Simulation summary

According to r²SCAN, cubic Laves phase EuRh2 has an energy above hull of 0.0 meV/atom, a cohesive energy of 4.86 eV/atom, a states at Fermi level of 1.68 per eV per atom, an unenhanced Sommerfeld coefficient of 11.91 mJ/(mol K²) and a density of 10.87 g/cm³. At the r²SCAN level, the Ba-Pd-Au compound Ba4PdAu2 (C2/m) shows an energy above hull of 44 meV/atom, a cohesive energy of 3.33 eV/atom, a states at Fermi level of 0.60 per eV per atom, an unenhanced Sommerfeld coefficient of 9.87 mJ/(mol K²), a density of 6.09 g/cm³ and a formation energy with spin-orbit coupling of -0.591 eV/atom.